DFT results

r2SCAN meta-GGA run on MnAuSn2 in P-3m1, no. 164 finished: C11 = 101 GPa, C12 = 56.6 GPa, C13 = 46.6 GPa, C33 = 146 GPa, C44 = 40.2 GPa, C14 = 3.8 GPa
r2SCAN+U run on Sr3CrTi2O9 in C2/m, no. 12 finished: C11 = 345 GPa, C12 = 107 GPa, C13 = 105 GPa, C22 = 355 GPa, C23 = 106 GPa, C33 = 352 GPa
r2SCAN+rVV10 run on BiBr3 in C2/m, no. 12 finished: C44 = 5.7 GPa, C55 = 5.5 GPa, C66 = 5.6 GPa, C15 = 0.1 GPa, C25 = -0.5 GPa, C35 = -0.4 GPa
r2SCAN meta-GGA run on ZnSbF5 in C2/c, no. 15 finished: C11 = 66.8 GPa, C12 = 14.2 GPa, C13 = 38.2 GPa, C22 = 64.9 GPa, C23 = 34.2 GPa, C33 = 123 GPa
r2SCAN meta-GGA run on Ag8OF6 in R-3, no. 148 finished: C11 = 87.4 GPa, C12 = 77.6 GPa, C13 = 68.9 GPa, C33 = 93.5 GPa, C44 = 5.6 GPa, C14 = 2.2 GPa
r2SCAN meta-GGA run on SrCoNiAs2 in I-4m2, no. 119 finished: C11 = 166 GPa, C12 = 28.2 GPa, C13 = 56.9 GPa, C33 = 76.2 GPa, C44 = 44.5 GPa, C66 = 46.5 GPa
r2SCAN+U run on La4CuMn3O12 in P-1, no. 2 finished: C11 = 283 GPa, C12 = 115 GPa, C13 = 149 GPa, C22 = 228 GPa, C23 = 114 GPa, C33 = 230 GPa
r2SCAN+U run on BaSr2CoO5 in I4/mcm, no. 140 finished: C11 = 145 GPa, C12 = 44.5 GPa, C13 = 62.3 GPa, C33 = 159 GPa, C44 = 59.3 GPa, C66 = 45.6 GPa
r2SCAN meta-GGA run on SrNi4Sb2 in R-3m, no. 166 finished: C11 = 183 GPa, C12 = 76.1 GPa, C13 = 57.6 GPa, C33 = 119 GPa, C44 = 32.1 GPa, C14 = 37.2 GPa
r2SCAN meta-GGA run on BiNbSe in C2/m, no. 12 finished: C11 = 92.2 GPa, C12 = 43.1 GPa, C13 = 36.8 GPa, C22 = 136 GPa, C23 = 29.3 GPa, C33 = 126 GPa
r2SCAN meta-GGA run on ScRh4Ge6 in I-42m finished: C11 = 250 GPa, C12 = 93.7 GPa, C13 = 102 GPa, C33 = 255 GPa, C44 = 66.0 GPa, C66 = 32.5 GPa
r2SCAN meta-GGA run on SrAgSn in Imm2 finished: C11 = 108 GPa, C12 = 24.3 GPa, C13 = 33.5 GPa, C22 = 61.4 GPa, C23 = 26.5 GPa, C33 = 97.4 GPa